Calculations on Sr₂CaB₂Se₆ in C2/m with HSE06 yield a mean distance d_avg of the 9 nearest atoms from the Sr site of 3.410 angstrom.